Calculated properties

orthorhombic MoP₂ (space group Cmc2₁, orthorhombic), free carriers (electrons) by r²SCAN with spin–orbit coupling (remark: The undoped crystal's own electrons and holes change the coefficient by 10 μV/K or more up to 10²¹ per cm³ at 300 K, up to 10²¹ at 600 K and up to 10²¹ at 900 K, and the second set's often at heavier doping and lower temperature too. Those values, of which some even have their sign reversed, hang on the overlap, and on giving electrons and holes the same relaxation time. r2SCAN can close a real gap. HSE06 gives these bands no gap) -> S at carrier concentration 1e+18 cm⁻³ and T = 600 K 0 μV K⁻¹, S at carrier concentration 1e+19 cm⁻³ and T = 600 K 0 μV K⁻¹, S at carrier concentration 1e+20 cm⁻³ and T = 600 K 0 μV K⁻¹, S at carrier concentration 1e+21 cm⁻³ and T = 600 K -6 μV K⁻¹
BiGaS3 (space group Ama2), electrons by HSE06 with spin–orbit coupling -> S at carrier concentration 1e+18 cm⁻³ and T = 600 K -512 μV K⁻¹, S at carrier concentration 1e+19 cm⁻³ and T = 600 K -318 μV K⁻¹, S at carrier concentration 1e+20 cm⁻³ and T = 600 K -157 μV K⁻¹, S at carrier concentration 1e+21 cm⁻³ and T = 600 K -72 μV K⁻¹
orthorhombic B₂Ir₂Sr (space group Fddd, orthorhombic), p-type conduction by r²SCAN with spin–orbit coupling (remark: The undoped crystal's own electrons and holes change the coefficient by 10 μV/K or more up to 10²¹ per cm³ at 300 K, up to 10²¹ at 600 K and up to 10²¹ at 900 K, and the second set's often at heavier doping and lower temperature too. Those values hang on the overlap, and on giving electrons and holes the same relaxation time. r2SCAN can close a real gap. HSE06 gives these bands no gap) -> S at carrier concentration 1e+18 cm⁻³ and T = 600 K 30 μV K⁻¹, S at carrier concentration 1e+19 cm⁻³ and T = 600 K 30 μV K⁻¹, S at carrier concentration 1e+20 cm⁻³ and T = 600 K 31 μV K⁻¹, S at carrier concentration 1e+21 cm⁻³ and T = 600 K 33 μV K⁻¹
BaSn2O3 (space group C2/c), holes by HSE06 with spin–orbit coupling -> S at carrier concentration 1e+18 cm⁻³ and T = 600 K 617 μV K⁻¹, S at carrier concentration 1e+19 cm⁻³ and T = 600 K 418 μV K⁻¹, S at carrier concentration 1e+20 cm⁻³ and T = 600 K 223 μV K⁻¹, S at carrier concentration 1e+21 cm⁻³ and T = 600 K 63 μV K⁻¹
monoclinic Ba₄OSn₂ (space group P2₁/m, monoclinic), free carriers (electrons) by HSE06 with spin–orbit coupling -> S at carrier concentration 1e+18 cm⁻³ and T = 600 K -25 μV K⁻¹, S at carrier concentration 1e+19 cm⁻³ and T = 600 K -30 μV K⁻¹, S at carrier concentration 1e+20 cm⁻³ and T = 600 K -76 μV K⁻¹, S at carrier concentration 1e+21 cm⁻³ and T = 600 K -59 μV K⁻¹
tetragonal O₄SmV (space group I4₁/amd, tetragonal), free carriers (electrons) by hybrid DFT (HSE06) -> S at carrier concentration 1e+18 cm⁻³ and T = 600 K -593 μV K⁻¹, S at carrier concentration 1e+19 cm⁻³ and T = 600 K -396 μV K⁻¹, S at carrier concentration 1e+20 cm⁻³ and T = 600 K -206 μV K⁻¹, S at carrier concentration 1e+21 cm⁻³ and T = 600 K -66 μV K⁻¹
La2AgCuO2S2 (space group P-4m2), electrons by r²SCAN with spin–orbit coupling -> S at carrier concentration 1e+18 cm⁻³ and T = 600 K -471 μV K⁻¹, S at carrier concentration 1e+19 cm⁻³ and T = 600 K -277 μV K⁻¹, S at carrier concentration 1e+20 cm⁻³ and T = 600 K -112 μV K⁻¹, S at carrier concentration 1e+21 cm⁻³ and T = 600 K -26 μV K⁻¹
WH (space group P63/mmc), electrons by r²SCAN with spin–orbit coupling (remark: The undoped crystal's own electrons and holes change the coefficient by 10 μV/K or more up to 10²¹ per cm³ at 300 K, up to 10²¹ at 600 K and up to 10²¹ at 900 K, and the second set's often at heavier doping and lower temperature too. Those values, of which some even have their sign reversed, hang on the overlap, and on giving electrons and holes the same relaxation time. r2SCAN can close a real gap) -> S at carrier concentration 1e+18 cm⁻³ and T = 600 K 2 μV K⁻¹, S at carrier concentration 1e+19 cm⁻³ and T = 600 K 2 μV K⁻¹, S at carrier concentration 1e+20 cm⁻³ and T = 600 K 1 μV K⁻¹, S at carrier concentration 1e+21 cm⁻³ and T = 600 K -1 μV K⁻¹
triclinic CsCa(N₃)₃·H₂O (space group P1̄, triclinic), p-type conduction by r²SCAN with spin–orbit coupling (remark: The holes are so heavy that they may hop rather than move in bands, which the calculation assumes) -> S at carrier concentration 1e+18 cm⁻³ and T = 600 K 782 μV K⁻¹, S at carrier concentration 1e+19 cm⁻³ and T = 600 K 583 μV K⁻¹, S at carrier concentration 1e+20 cm⁻³ and T = 600 K 386 μV K⁻¹, S at carrier concentration 1e+21 cm⁻³ and T = 600 K 192 μV K⁻¹
monoclinic O₆Ta₂Zn (space group C2/m, monoclinic), p-type conduction by r²SCAN with spin–orbit coupling -> S at carrier concentration 1e+18 cm⁻³ and T = 600 K 765 μV K⁻¹, S at carrier concentration 1e+19 cm⁻³ and T = 600 K 566 μV K⁻¹, S at carrier concentration 1e+20 cm⁻³ and T = 600 K 369 μV K⁻¹, S at carrier concentration 1e+21 cm⁻³ and T = 600 K 175 μV K⁻¹
La2SnO2S3 (space group Pnma), holes by HSE06 with spin–orbit coupling -> S at carrier concentration 1e+18 cm⁻³ and T = 600 K 629 μV K⁻¹, S at carrier concentration 1e+19 cm⁻³ and T = 600 K 433 μV K⁻¹, S at carrier concentration 1e+20 cm⁻³ and T = 600 K 252 μV K⁻¹, S at carrier concentration 1e+21 cm⁻³ and T = 600 K 125 μV K⁻¹
rhombohedral Ag₃F₇Ti (space group R3m, rhombohedral), p-type conduction by HSE06 with spin–orbit coupling (remark: The holes are so heavy that they may hop rather than move in bands, which the calculation assumes) -> S at carrier concentration 1e+18 cm⁻³ and T = 600 K 899 μV K⁻¹, S at carrier concentration 1e+19 cm⁻³ and T = 600 K 701 μV K⁻¹, S at carrier concentration 1e+20 cm⁻³ and T = 600 K 502 μV K⁻¹, S at carrier concentration 1e+21 cm⁻³ and T = 600 K 303 μV K⁻¹
triclinic Br₂NbSe₂ (space group P1̄, triclinic), free carriers (electrons) by HSE06 with spin–orbit coupling -> S at carrier concentration 1e+18 cm⁻³ and T = 600 K -695 μV K⁻¹, S at carrier concentration 1e+19 cm⁻³ and T = 600 K -497 μV K⁻¹, S at carrier concentration 1e+20 cm⁻³ and T = 600 K -301 μV K⁻¹, S at carrier concentration 1e+21 cm⁻³ and T = 600 K -120 μV K⁻¹
hexagonal MoS₂ (space group P6̄m2, hexagonal), free carriers (electrons) by r²SCAN with spin–orbit coupling -> S at carrier concentration 1e+18 cm⁻³ and T = 600 K -714 μV K⁻¹, S at carrier concentration 1e+19 cm⁻³ and T = 600 K -516 μV K⁻¹, S at carrier concentration 1e+20 cm⁻³ and T = 600 K -320 μV K⁻¹, S at carrier concentration 1e+21 cm⁻³ and T = 600 K -145 μV K⁻¹
monoclinic ordered AgTe₀.₅Se₀.₅ (space group Cm, monoclinic), p-type conduction by HSE06 with spin–orbit coupling -> S at carrier concentration 1e+18 cm⁻³ and T = 600 K -20 μV K⁻¹, S at carrier concentration 1e+19 cm⁻³ and T = 600 K -20 μV K⁻¹, S at carrier concentration 1e+20 cm⁻³ and T = 600 K -19 μV K⁻¹, S at carrier concentration 1e+21 cm⁻³ and T = 600 K 17 μV K⁻¹
BaAgF5 (space group P-1), holes by HSE06 with spin–orbit coupling -> S at carrier concentration 1e+18 cm⁻³ and T = 600 K 783 μV K⁻¹, S at carrier concentration 1e+19 cm⁻³ and T = 600 K 584 μV K⁻¹, S at carrier concentration 1e+20 cm⁻³ and T = 600 K 386 μV K⁻¹, S at carrier concentration 1e+21 cm⁻³ and T = 600 K 183 μV K⁻¹
orthorhombic Cd₂MgS₃ (space group Cmc2₁, orthorhombic), free carriers (electrons) by r²SCAN with spin–orbit coupling -> S at carrier concentration 1e+18 cm⁻³ and T = 600 K -392 μV K⁻¹, S at carrier concentration 1e+19 cm⁻³ and T = 600 K -204 μV K⁻¹, S at carrier concentration 1e+20 cm⁻³ and T = 600 K -67 μV K⁻¹
SrCuSbOSe2 (space group P21/m), holes by r²SCAN with spin–orbit coupling (remark: The undoped crystal's own electrons and holes change the coefficient by 10 μV/K or more up to 10¹⁸ per cm³ at 900 K, and the second set's often at heavier doping and lower temperature too. Those values hang on the gap, and on giving electrons and holes the same relaxation time. r2SCAN usually makes a gap too narrow. HSE06 gives these bands a gap of 1.78 eV) -> S at carrier concentration 1e+18 cm⁻³ and T = 600 K 769 μV K⁻¹, S at carrier concentration 1e+19 cm⁻³ and T = 600 K 571 μV K⁻¹, S at carrier concentration 1e+20 cm⁻³ and T = 600 K 373 μV K⁻¹, S at carrier concentration 1e+21 cm⁻³ and T = 600 K 178 μV K⁻¹
monoclinic GeO₅Sn₃ (space group P2₁, monoclinic), p-type conduction by r²SCAN with spin–orbit coupling -> S at carrier concentration 1e+18 cm⁻³ and T = 600 K 577 μV K⁻¹, S at carrier concentration 1e+19 cm⁻³ and T = 600 K 380 μV K⁻¹, S at carrier concentration 1e+20 cm⁻³ and T = 600 K 196 μV K⁻¹, S at carrier concentration 1e+21 cm⁻³ and T = 600 K 72 μV K⁻¹
orthorhombic CaCuLaSSe₂ (space group Cmcm, orthorhombic), p-type conduction by r²SCAN with spin–orbit coupling -> S at carrier concentration 1e+18 cm⁻³ and T = 600 K 711 μV K⁻¹, S at carrier concentration 1e+19 cm⁻³ and T = 600 K 513 μV K⁻¹, S at carrier concentration 1e+20 cm⁻³ and T = 600 K 320 μV K⁻¹, S at carrier concentration 1e+21 cm⁻³ and T = 600 K 151 μV K⁻¹
monoclinic C₇H₅KOS (space group C2/c, monoclinic), free carriers (electrons) by r²SCAN with spin–orbit coupling -> S at carrier concentration 1e+18 cm⁻³ and T = 600 K -667 μV K⁻¹, S at carrier concentration 1e+19 cm⁻³ and T = 600 K -469 μV K⁻¹, S at carrier concentration 1e+20 cm⁻³ and T = 600 K -275 μV K⁻¹, S at carrier concentration 1e+21 cm⁻³ and T = 600 K -108 μV K⁻¹
orthorhombic AsCa₂MgP (space group Cmc2₁, orthorhombic), free carriers (electrons) by r²SCAN with spin–orbit coupling -> S at carrier concentration 1e+18 cm⁻³ and T = 600 K -516 μV K⁻¹, S at carrier concentration 1e+19 cm⁻³ and T = 600 K -320 μV K⁻¹, S at carrier concentration 1e+20 cm⁻³ and T = 600 K -148 μV K⁻¹, S at carrier concentration 1e+21 cm⁻³ and T = 600 K -71 μV K⁻¹
CsCOF3 (space group P21/c), holes by r²SCAN with spin–orbit coupling (remark: The holes are so heavy that they may hop rather than move in bands, which the calculation assumes) -> S at carrier concentration 1e+18 cm⁻³ and T = 600 K 883 μV K⁻¹, S at carrier concentration 1e+19 cm⁻³ and T = 600 K 685 μV K⁻¹, S at carrier concentration 1e+20 cm⁻³ and T = 600 K 486 μV K⁻¹, S at carrier concentration 1e+21 cm⁻³ and T = 600 K 288 μV K⁻¹
hexagonal AlN₃Ti₄ (space group P6₃/mmc, hexagonal), free carriers (electrons) by HSE06 with spin–orbit coupling -> S at carrier concentration 1e+18 cm⁻³ and T = 600 K -15 μV K⁻¹, S at carrier concentration 1e+19 cm⁻³ and T = 600 K -16 μV K⁻¹, S at carrier concentration 1e+20 cm⁻³ and T = 600 K -18 μV K⁻¹, S at carrier concentration 1e+21 cm⁻³ and T = 600 K -47 μV K⁻¹
rock-salt LaAs (space group Fm-3m), electrons by HSE06 with spin–orbit coupling -> S at carrier concentration 1e+18 cm⁻³ and T = 600 K -46 μV K⁻¹, S at carrier concentration 1e+19 cm⁻³ and T = 600 K -53 μV K⁻¹, S at carrier concentration 1e+20 cm⁻³ and T = 600 K -83 μV K⁻¹, S at carrier concentration 1e+21 cm⁻³ and T = 600 K -38 μV K⁻¹
Ba5SeS4 (space group Immm), electrons by HSE06 with spin–orbit coupling -> S at carrier concentration 1e+18 cm⁻³ and T = 600 K -588 μV K⁻¹, S at carrier concentration 1e+19 cm⁻³ and T = 600 K -391 μV K⁻¹, S at carrier concentration 1e+20 cm⁻³ and T = 600 K -202 μV K⁻¹, S at carrier concentration 1e+21 cm⁻³ and T = 600 K -64 μV K⁻¹
Sr2SnTe3 (space group Immm), electrons by HSE06 with spin–orbit coupling -> S at carrier concentration 1e+18 cm⁻³ and T = 600 K -568 μV K⁻¹, S at carrier concentration 1e+19 cm⁻³ and T = 600 K -371 μV K⁻¹, S at carrier concentration 1e+20 cm⁻³ and T = 600 K -182 μV K⁻¹, S at carrier concentration 1e+21 cm⁻³ and T = 600 K -42 μV K⁻¹
monoclinic Li₂O₂ (space group C2/m, monoclinic), p-type conduction by HSE06 with spin–orbit coupling -> S at carrier concentration 1e+18 cm⁻³ and T = 600 K 803 μV K⁻¹, S at carrier concentration 1e+19 cm⁻³ and T = 600 K 605 μV K⁻¹, S at carrier concentration 1e+20 cm⁻³ and T = 600 K 408 μV K⁻¹, S at carrier concentration 1e+21 cm⁻³ and T = 600 K 227 μV K⁻¹
cubic BiCs₂F₆K (space group Fm3̄m, cubic), p-type conduction by r²SCAN with spin–orbit coupling -> S at carrier concentration 1e+18 cm⁻³ and T = 600 K 777 μV K⁻¹, S at carrier concentration 1e+19 cm⁻³ and T = 600 K 579 μV K⁻¹, S at carrier concentration 1e+20 cm⁻³ and T = 600 K 380 μV K⁻¹, S at carrier concentration 1e+21 cm⁻³ and T = 600 K 178 μV K⁻¹
monoclinic CaH₂O₂ (space group C2/c, monoclinic), free carriers (electrons) by HSE06 with spin–orbit coupling -> S at carrier concentration 1e+18 cm⁻³ and T = 600 K -490 μV K⁻¹, S at carrier concentration 1e+19 cm⁻³ and T = 600 K -295 μV K⁻¹, S at carrier concentration 1e+20 cm⁻³ and T = 600 K -122 μV K⁻¹
rhombohedral Bi₂MgO₆Sn (space group R3, rhombohedral), free carriers (electrons) by HSE06 with spin–orbit coupling -> S at carrier concentration 1e+18 cm⁻³ and T = 600 K -658 μV K⁻¹, S at carrier concentration 1e+19 cm⁻³ and T = 600 K -460 μV K⁻¹, S at carrier concentration 1e+20 cm⁻³ and T = 600 K -267 μV K⁻¹, S at carrier concentration 1e+21 cm⁻³ and T = 600 K -97 μV K⁻¹
orthorhombic La₂O₄SeSi (space group Pbcm, orthorhombic), p-type conduction by HSE06 with spin–orbit coupling -> S at carrier concentration 1e+18 cm⁻³ and T = 600 K 707 μV K⁻¹, S at carrier concentration 1e+19 cm⁻³ and T = 600 K 508 μV K⁻¹, S at carrier concentration 1e+20 cm⁻³ and T = 600 K 310 μV K⁻¹, S at carrier concentration 1e+21 cm⁻³ and T = 600 K 114 μV K⁻¹